Simulation summary

[r²SCAN] NaCuC2 [P4/mmm], at 300 K: frequency below which phonons contribute 50% of κL in 100 nm grains = 151 cm⁻¹